With r²SCAN with HSE06 band edges, we obtain for an antimony vacancy defect in Hf2Pd2AlSb (#122) (at the chemical potential limit most favorable to the defect) a formation energy with Fermi level at valence band top (charge +1) of 3.13 eV and a formation energy with Fermi level at valence band top (charge 0) of 3.55 eV.